DFT results

We ran DFT-PBEsol on PNO (P3_2) and found that its cell volume V is 101.5 Å³ and its number of atoms in the cell is 9.
We ran DFT-PBE on the titanium zirconium germanide TiZrGe (Cmcm) and found that its cell volume V is 222.2 Å³, its number of formula units Z is 4 and its volume per atom is 18.52 Å³.